Computed values

compound & space group & case & theory & first inflection of the N K edge with a whole hole [eV] & first peak of the N K edge with a whole hole [eV] & cross-section at the first peak of the N K edge with a whole hole [Mb] & tallest peak of the N K edge with a whole hole [eV] \\
\hline
MgTi4N5 & I4/m & element: N, hole: whole & r2SCAN, with a whole hole & 397.0 & 398.4 & 1.316 & 408.2 \\